Calculated properties

r²SCAN+rVV10 with HSE06 band edges predicts that MoSeTe/Bi2Te2S bilayer (remark: unreliable, as it has next to no gap; this method failed a lab check: barrier for holes) has a valence band discontinuity ΔEv (positive if higher in the bottom layer) of -0.614 eV. r2SCAN predicts that Ni4SnAs3 (Imm2) has a small-sphere absorption in water over the 400–700 nm range of 20 μm²/μm³ and a small-sphere absorption in water over the 700–1350 nm range of 4.7 μm²/μm³. PBEsol predicts that Ca2NiPtN (P4/mmm) has a lowest zone-centre optic mode frequency (negative when imaginary) of 43.91 cm-1, an ab-plane electron-phonon resistivity at 300 K of 44.93 μΩ-cm, a phonon contribution to the c-axis resistivity at 300 K of 2.272 μΩ-cm, a total EPC strength λ of 0.089 and an electron mean free path at 300 K of 31.27 nm. r2SCAN gives Ca2MgScAlSiS8 (P21/m) an atomic volume of 22.9 Å³ per atom.